First-principles data

With r2SCAN+rVV10, we obtain for a TiN(100) (Fm-3m)/HfPdSn(100) (F-43m) stack a minimum atom–atom distance between film and substrate of 2.08 Å and a potential step due to the interface dipole of -1.38 eV.